compound; space group; system; theory; Sommerfeld coefficient [mJ/(mol K²)]
Co2Sn3Pb intermetallic; Fmm2; -; PBEsol+DMFT; 11.100
Sc4RhCu2Pb intermetallic; R-3m; on the lattice of Sc4RhCu2Ga; PBEsol+DMFT; 16.184
TaPd2In intermetallic; P4/mmm; -; PBEsol+DMFT; 5.620
palladium copper phosphide (PdCuP2); P-3m1; -; PBEsol+DMFT; 4.612
Hf2VSSe5; P3m1; on the lattice of Hf2SnSSe5; PBEsol+DMFT; 60.876
Mg2Rh intermetallic; I4/mmm; -; PBEsol+DMFT; 2.250
TiAsS4; P2/m; -; PBEsol+DMFT; 5.352
MoPt2Cu intermetallic; P4/mmm; (110) surface, 5.8 Å film; PBEsol+DMFT; 7.936
ScAgNiSn intermetallic; F-43m; -; PBEsol+DMFT; 4.512
TiZrAg intermetallic; I4mm; -; PBEsol+DMFT; 4.335
niobium vanadium nitride (Nb2V2N5); Cm; -; PBEsol+DMFT; 11.880
tantalum cobalt selenide (TaCoSe5); Cmcm; +1.5% uniaxial strain along [100]; PBEsol+DMFT; 10.269
WCo4Cu intermetallic; F-43m; -; PBEsol+DMFT; 20.262
Cd4Co; I4/m; +0.75% biaxial strain in the (001) plane; PBEsol+DMFT; 6.985
WVSi4; P4/nmm; -; PBEsol+DMFT; 4.554
V2CAs2; R-3m; sheet, 2 layers; PBEsol+DMFT; 9.945